## CsMnNpCl6 in Imma, Mössbauer hyperfine parameters of 237Np
r²SCAN results
isomer shift against NpAl2 (Np): 30 mm/s

## TlAgNpCl6 in P-31c, Mössbauer hyperfine parameters of 237Np
r²SCAN results
isomer shift against NpAl2 (Np): -4 mm/s

## Na2NpO3 in C2/m, Mössbauer hyperfine parameters of 237Np
r²SCAN results
isomer shift against NpAl2 (Np): -9 mm/s

## Cs2GaNpBr6 in C2/m, Mössbauer hyperfine parameters of 237Np
r²SCAN results
isomer shift against NpAl2 (Np): 28 mm/s